r²SCAN+U gives trigonal Ni1 O6 Pb1 Pu1 [P-31c] a volume of 13.2 Å³ per atom.
r2SCAN predicts that cubic Ni4 Ru1 Zr1 [F-43m] has a mean spins with what they induce (Ni) of 0.43 μB and a mean spins with what they induce (Ru) of 0.94 μB.
r2SCAN predicts that NdPtSn [P-62m] (remark: 4f levels left out) has a theoretical band gap of 0.00 eV.
r²SCAN+rVV10 predicts that C16H19BrO3S [P-1] has a hole mass (along b) of 1.2 m_e and a hole mass (along a) of 32 m_e.